Calculated properties

| Compound | Space group | System | Theory | Remark | Result | measured |
|---|---|---|---|---|---|---|
| Ge3Si | P-4m2 | - | r2SCAN+SOC | - | spin-orbit split-off energy 0.24 eV; VB spin splitting 0.00 meV; conduction-band spin splitting Δc 0.00 meV; conduction-band spin-splitting constant α 0.07 eV Å | - |
| Sc4Ru2ZnSn | R-3m | - | r²SCAN | - | Sc 3d orbital occupancy per atom 1.9; centre of gravity of the occupied Sc 3d states with respect to the Fermi energy -2.01 eV; Ru 4d orbital occupancy per atom 7.6; centre of gravity of the occupied Ru 4d states with respect to the Fermi energy -2.07 eV; Zn 3d orbital occupancy per atom 9.9; centre of gravity of the occupied Zn 3d states with respect to the Fermi energy -7.47 eV | - |
| PbNp(PO4)2 | R-3 | - | r²SCAN | - | m*_DOS (electrons) 7.9 m₀; Nc at 300 K 5.6e+20 cm⁻³; energy difference from the first conduction band to the next with the same spin 0.06 eV; opposite-spin CB edge relative to the overall CB minimum 0.39 eV; mh* 25 m₀; valence band DOS mass 16 m₀ | - |
| tetragonal NaBH4 | P42/nmc | point defect Si_B | r2SCAN with HSE06 band edges | further charges may be stable | PL FWHM (300 K, hole capture, initial charge -1) 0.88 eV | - |
| La3Sb2Te | P-3m1 | - | LDA | - | heat of formation -1.44 eV atom⁻¹ | - |
| InBi2 | I4/mmm | - | r2SCAN+rVV10 | - | modulus of the bismuth nuclear quadrupole coupling e²Qq/h 179 MHz; highest-frequency Bi NQR line 29.8 MHz | - |
| Ba3Fe2O6 | I4/mmm | (103) face, top layer Ba, then O | r2SCAN+U | - | occupied surface-state energy relative to the VBM 0.13 eV; average surface stress (fxx + fyy)/2 (positive in tension) 1.0 N/m | - |
| Cd(BrO3)2·2H2O | P212121 | - | r2SCAN+rVV10 | - | minimum hydrogen–oxygen bond distance d_min 0.98 Å; minimum bromine–oxygen bond distance d_min 1.66 Å; minimum cadmium–oxygen bond distance d_min 2.30 Å | - |
| (C4H8O2S2)(C4H6O4) | P-1 | - | HSE | - | calculated band gap 6.04 eV | - |
| Zr2Rh5ZnB2 | P4/mbm | - | r²SCAN | - | plasma frequency 3.05 eV; root-mean-square Fermi velocity 4.09 ×10⁵ m/s; ρλ 24.5 ×10⁻¹⁶ Ω m²; lowest free-carrier plasma energy 1.13 eV; ωp,max 5.03 eV; ρλ product along the best axis 9.27 ×10⁻¹⁶ Ω m² | - |
| Rb4ClBr3 | Pm-3m | +2.4% uniaxial strain along [110], other dimensions held | r²SCAN | without LO-TO splitting | highest optical phonon frequency at Γ 99 cm⁻¹ | - |
| Li6PuO6 | R-3m | - | r2SCAN+U | - | minimum lithium–oxygen bond distance d_min 1.94 Å; minimum plutonium–oxygen bond distance d_min 2.08 Å | - |
| Hg4SSe3 | Pmmm | - | HSE | without LO-TO splitting | highest optical phonon frequency at Γ 181 cm⁻¹ | - |
| C8H6O5Zn | C2/c | - | HSE | - | calculated band gap 4.05 eV | - |
| Mn2RuRh | P4/mmm | - | r²SCAN | - | modulus of elasticity in shear 98.2 GPa; modulus of elasticity 253 GPa; Poisson's ratio ν 0.29; mass per unit volume 9.55 g cm⁻³; B 196 GPa; A^U 0.80 | - |
| TaWO5 | C2/c | (11-2) face, top layer O, then O, O and Ta2W2O4 | r2SCAN+U | - | average surface energy 0.79 J/m2; occupied surface-state energy relative to the VBM 1.02 eV; directionally averaged mean tensile surface stress f 2.6 N/m | - |
| B2 VRu | - | point defect Mn_V, 25% Mn | r2SCAN+rVV10 | - | spin polarization P close to the Fermi level 49.53 %; total spin moment ms of the cell 5.242 μ_B; largest atomic spin magnetic moment 3.612 μ_B | - |
| PdSeI2 | P-1 | - | r2SCAN+rVV10 | - | minimum palladium–selenium bond distance d_min 2.43 Å; minimum selenium–iodine bond distance d_min 2.59 Å; minimum palladium–iodine bond distance d_min 2.69 Å | - |
| Tl2PbNp3S8 | R3m | - | r2SCAN+rVV10 | - | heat of formation -1.29 eV atom⁻¹ | - |
| PtPd14Cu | Amm2 | neutral point defect Pt_Pd (site 3 of 7), 48-atom cell, from the pure elements | MACE-MPA-0 (machine-learned potential) | - | ΔEf -0.09 eV | - |
| cubic ZnTe | - | - | revPBE+D3 | - | ε∞ 8.63 | electronic permittivity 7.4 |
| Ca2NiFeO6 | C2/m | - | r2SCAN+U | - | modulus of the nickel nuclear quadrupole coupling e²Qq/h 1.62 MHz; highest-frequency Ni NQR line 0.826 MHz; EFG tensor eigenvalue Vzz for Fe 0.13 ×10²¹ V/m²; EFG asymmetry parameter η at the Fe site 0.46 | - |
| W3RuIr2 | P4/mmm | (101) surface, 5.4 Å film | HSE12s | - | calculated band gap 0.00 eV | - |
| Ne | Fm-3m | diffusion of interstitial neon, path: the easiest | r2SCAN+rVV10 on a learned potential's paths | - | migration barrier 0.02 eV | - |
| MgPt3 | I4/mmm | neutral point defect V_Mg, 32-atom cell, Mg-rich | SevenNet-0 (machine-learned potential) | - | ΔEf 3.22 eV | - |
| film of LaZn on ZnO(10-10) | - | - | r2SCAN with HSE06 band edges | this method failed its lab check | electron barrier height -0.17 eV; hole barrier height 2.67 eV | - |
| MgO | P3m1 | - | r²SCAN | - | lowest optical-branch frequency at the BZ center (negative for an imaginary mode) 98.62 cm⁻¹ | - |
| C12H8N2O4Zn | Fdd2 | - | r2SCAN+rVV10 | - | electron m* (∥ a) 10 m₀; electron effective mass me* along the c direction 15 m₀; conduction-band effective mass along b 32 m₀ | - |
| ringwoodite (Mg2SiO4) | - | temperature: 300 | r²SCAN | - | lattice thermal conductivity along the c axis at 300 K (BTE, r2SCAN) 33.34 W/m-K; increase in κL from natural abundance to isotopically pure at 300 K in r2SCAN 3.8 % | Mg2SiO4 (forsterite, Pnma): thermal conductivity 3 W/(m K) (ceramic, approximate typical value) |
| La4GaSi3 | Pmm2 | - | r²SCAN | - | plasma frequency 2.37 eV; root-mean-square Fermi velocity 3.35 ×10⁵ m/s; ρλ 32.5 ×10⁻¹⁶ Ω m²; lowest free-carrier plasma energy 0.94 eV; ωp,max 3.64 eV; ρλ product along the best axis 14.5 ×10⁻¹⁶ Ω m² | - |
| NdCd | Pm-3m | - | r²SCAN | - | electronic density of states at the Fermi level N(EF) 0.92 per eV per atom | - |
| FeCo2Ge4 | C2/m | - | r²SCAN | - | heat of formation 0.05 eV atom⁻¹ | - |